First-principles data

Calculations on Ag2O4W [#34] with SCAN yield an enthalpy of formation of -1.38 eV/atom. Measurements on Ag2O4W (phase not stated) find a formation enthalpy of -221.2 kcal/mol (298 K). With r²SCAN+rVV10, we obtain for Ag4Cl7Fr [#71] an enthalpy of formation of -0.95 eV/atom. Calculations on AlGa3K4O8 [#29] with r²SCAN yield an enthalpy of formation of -2.23 eV/atom. With WC, we obtain for LaNbO4 [#36] (remark: doubtful: it includes the strain energy of another functional's geometry) an enthalpy of formation of -3.23 eV/atom.